{"compound": "InGaP₂ (001) (P4̄m2) [zincblende (100)] on CuBr (100) (F4̄3m), lattice match 2", "method": "r2SCAN+rVV10", "minimum film–substrate interatomic distance [Å]": 2.16}
{"compound": "Li₅AgS₄", "space_group": "No. 12", "method": "r²SCAN", "crystallographic density D_x [g/cm3]": 2.364, "average nearest-neighbour interatomic distance [Å]": 2.409, "unit-cell edge length a [Å]": 5.754, "b-axis lattice constant [Å]": 11.78, "unit cell dimension c [Å]": 5.752, "cell angle beta (conventional cell) [°]": 102.5}